vdW-DF3-opt2 gives Ag2MoI4O14 [C2/c] a volume of the conventional unit cell of 1199 Å³ and a number of formula units Z of 4.
r2SCAN meta-GGA gives YTiPt6 [P4/mmm] a unit cell volume (8 atoms) of 128.9 Å³ and a volume per atom of 16.11 Å³.